When La3BiO6 (P21/m) is calculated with r²SCAN, the shear modulus of elasticity is 35 GPa and the Young's modulus is 94 GPa. When triclinic Ta4Nb2Mo intermetallic (P-1) is calculated with r²SCAN, the shear modulus of elasticity is 53.3 GPa, the Young's modulus is 147 GPa, the Poisson's ratio σ is 0.38, the crystal density is 13.5 g/cc, the bulk modulus is 202 GPa and the universal elastic anisotropy index is 0.19. We ran r²SCAN on rhombohedral lead magnesium fluoride (PbMgF6) (R-3) and found that its shear modulus of elasticity is 26.2 GPa, its Young's modulus is 57.4 GPa, its Poisson's ratio σ is 0.10, its crystal density is 5.22 g/cc, its bulk modulus is 19.4 GPa and its universal elastic anisotropy index is 3.7. When tetragonal Ag4Sr2SbAs3 (P-4m2) is calculated with r²SCAN, the shear modulus of elasticity is 14.6 GPa, the Young's modulus is 40.8 GPa, the Poisson's ratio σ is 0.39, the crystal density is 6.82 g/cc and the bulk modulus is 64.3 GPa. We ran r²SCAN on orthorhombic YIrAl intermetallic (Pnma) and found that its shear modulus of elasticity is 40.5 GPa and its Young's modulus is 110 GPa. We ran r²SCAN on monoclinic Cd2Na3SbO6 (C2/m) and found that its shear modulus of elasticity is 49.9 GPa, its Young's modulus is 127 GPa, its Poisson's ratio σ is 0.27, its crystal density is 5.64 g/cc, its bulk modulus is 89.9 GPa and its universal elastic anisotropy index is 0.63. We ran r²SCAN+rVV10 on C18H32CuN2O8P2 (P-1) and found that its shear modulus of elasticity is 9.9 GPa, its Young's modulus is 25.8 GPa, its Poisson's ratio σ is 0.30, its crystal density is 1.61 g/cc, its bulk modulus is 15.6 GPa and its universal elastic anisotropy index is 4.7. We ran r²SCAN on hexagonal strontium palladium gold arsenide (Sr2PdAuAs2) (P-6m2) and found that its shear modulus of elasticity is 33.8 GPa, its Young's modulus is 86.9 GPa, its Poisson's ratio σ is 0.28, its crystal density is 7.17 g/cc, its bulk modulus is 63.0 GPa and its universal elastic anisotropy index is 0.40. When fluorite-type CoSi2 (Fm-3m) is calculated with r²SCAN, the shear modulus of elasticity is 80 GPa and the Young's modulus is 212 GPa. In the lab, it shows a Young's modulus of 160 GPa. We ran r²SCAN on orthorhombic Ni3Rh3Ga2 intermetallic (Pmmm) and found that its shear modulus of elasticity is 72.0 GPa, its Young's modulus is 194 GPa, its Poisson's ratio σ is 0.35, its crystal density is 10.3 g/cc, its bulk modulus is 208 GPa and its universal elastic anisotropy index is 3.4. We ran r²SCAN on monoclinic V6Cr2Al intermetallic (C2/m) and found that its shear modulus of elasticity is 63.2 GPa, its Young's modulus is 163 GPa, its Poisson's ratio σ is 0.29, its crystal density is 6.04 g/cc, its bulk modulus is 125 GPa and its universal elastic anisotropy index is 0.27. We ran r²SCAN on triclinic In2O5P (P-1) and found that its shear modulus of elasticity is 51.9 GPa, its Young's modulus is 133 GPa, its Poisson's ratio σ is 0.28, its crystal density is 5.64 g/cc, its bulk modulus is 94.4 GPa and its universal elastic anisotropy index is 0.67. When 1T-MoS2 (P-3m1) is calculated with r²SCAN+rVV10, the shear modulus of elasticity is 38.1 GPa, the Young's modulus is 91.7 GPa, the Poisson's ratio σ is 0.20, the crystal density is 4.96 g/cc, the bulk modulus is 41.8 GPa and the universal elastic anisotropy index is 4.9. Experimentally, MoS2 (P63/mmc) has a bulk modulus of 53.4 GPa. Experimentally, MoS2 (molybdenite, P63/mmc) has a density of 5.06 g/cm³. Experimentally, MoS2 (phase not stated) has a Young's modulus of 270 GPa (2D material). We ran r²SCAN on cubic Ba2MgSn intermetallic (Fm-3m) and found that its shear modulus of elasticity is 15.3 GPa, its Young's modulus is 37.9 GPa, its Poisson's ratio σ is 0.24, its crystal density is 4.44 g/cc, its bulk modulus is 23.9 GPa and its universal elastic anisotropy index is 1.3. When monoclinic PtY6Se3S2 (C2/m) is calculated with r²SCAN, the shear modulus of elasticity is 44.2 GPa, the Young's modulus is 112 GPa, the Poisson's ratio σ is 0.27, the crystal density is 6.11 g/cc, the bulk modulus is 79.9 GPa and the universal elastic anisotropy index is 0.93. We ran r²SCAN on hexagonal YCl3O12 (P6_3/m) and found that its shear modulus of elasticity is 14.1 GPa, its Young's modulus is 37.4 GPa, its Poisson's ratio σ is 0.32, its crystal density is 2.97 g/cc, its bulk modulus is 31.7 GPa and its universal elastic anisotropy index is 0.64. We ran r²SCAN on rhombohedral manganese titanium sulfide (MnTi3S6) (R-3) and found that its shear modulus of elasticity is 44.2 GPa, its Young's modulus is 105 GPa, its Poisson's ratio σ is 0.19, its crystal density is 3.54 g/cc, its bulk modulus is 55.2 GPa and its universal elastic anisotropy index is 0.37. When orthorhombic sodium lanthanum gold arsenide (NaLaAu2As2) (Pnnm) is calculated with r²SCAN, the shear modulus of elasticity is 34 GPa and the Young's modulus is 87 GPa. We ran r²SCAN on tetragonal gadolinium telluride (Gd2Te3) (P-4m2) and found that its shear modulus of elasticity is 31 GPa and its Young's modulus is 77 GPa. We ran r²SCAN on tetragonal HfTi2Rh3 intermetallic (P4/mmm) and found that its shear modulus of elasticity is 53.0 GPa, its Young's modulus is 146 GPa, its Poisson's ratio σ is 0.38, its crystal density is 10.4 g/cc, its bulk modulus is 198 GPa and its universal elastic anisotropy index is 0.25. When tetragonal zirconium tantalum carbide (ZrTaC2) (P4/mmm) is calculated with r²SCAN, the shear modulus of elasticity is 209 GPa, the Young's modulus is 504 GPa, the Poisson's ratio σ is 0.20, the crystal density is 10.3 g/cc, the bulk modulus is 283 GPa and the universal elastic anisotropy index is 0.07. We ran r²SCAN on orthorhombic YZrZn3 intermetallic (Cmcm) and found that its shear modulus of elasticity is 48.5 GPa, its Young's modulus is 123 GPa, its Poisson's ratio σ is 0.27, its crystal density is 6.43 g/cc, its bulk modulus is 87.5 GPa and its universal elastic anisotropy index is 0.43. We ran r²SCAN on orthorhombic Ba4PdZn3 intermetallic (Pmm2) and found that its shear modulus of elasticity is 6.7 GPa, its Young's modulus is 18.1 GPa, its Poisson's ratio σ is 0.35, its crystal density is 5.11 g/cc, its bulk modulus is 17.8 GPa and its universal elastic anisotropy index is 1.9. When cubic Ac3Cu3Bi4 intermetallic (I-43d) is calculated with r²SCAN, the shear modulus of elasticity is 39 GPa and the Young's modulus is 97 GPa. We ran r²SCAN on alpha-Al2O3 and found that its shear modulus of elasticity is 164.9 GPa and its Young's modulus is 407 GPa. Experimentally, it has a shear modulus of 163 GPa (ceramic, pore-free) and a Young's modulus of 380 GPa (corundum, synthetic). We ran r²SCAN on tetragonal lanthanum palladium copper phosphide (La2Pd3CuP4) (P-4m2) and found that its shear modulus of elasticity is 47.2 GPa, its Young's modulus is 126 GPa, its Poisson's ratio σ is 0.33, its crystal density is 7.33 g/cc, its bulk modulus is 126 GPa and its universal elastic anisotropy index is 0.18. We ran r²SCAN+rVV10 on K3CeBi3Se8 (R-3m) and found that its shear modulus of elasticity is 19.1 GPa, its Young's modulus is 47.9 GPa, its Poisson's ratio σ is 0.25, its crystal density is 5.29 g/cc, its bulk modulus is 31.5 GPa and its universal elastic anisotropy index is 0.94. We ran r²SCAN+rVV10 on rhombohedral manganese indium gallium sulfide (MnInGaS4) (R3m) and found that its shear modulus of elasticity is 20.8 GPa, its Young's modulus is 54.5 GPa, its Poisson's ratio σ is 0.31, its crystal density is 4.04 g/cc, its bulk modulus is 46.5 GPa and its universal elastic anisotropy index is 0.46. We ran r²SCAN on tetragonal PtLaGeSi2 (I4mm) and found that its shear modulus of elasticity is 56.8 GPa, its Young's modulus is 146 GPa, its Poisson's ratio σ is 0.29, its crystal density is 8.06 g/cc, its bulk modulus is 115 GPa and its universal elastic anisotropy index is 0.03. When rhombohedral C12H24INaO6 (R-3) is calculated with r²SCAN+rVV10, the shear modulus of elasticity is 8.9 GPa, the Young's modulus is 22.6 GPa, the Poisson's ratio σ is 0.27, the crystal density is 1.72 g/cc, the bulk modulus is 15.9 GPa and the universal elastic anisotropy index is 0.30. When hexagonal titanium tantalum tin carbide (Ti8Ta4Sn5C8) (P-6m2) is calculated with r²SCAN, the shear modulus of elasticity is 110 GPa and the Young's modulus is 271 GPa. When tetragonal copper beryllium tin telluride (Cu2Be7SnTe10) (P-42_1m) is calculated with r²SCAN, the shear modulus of elasticity is 35 GPa and the Young's modulus is 86 GPa.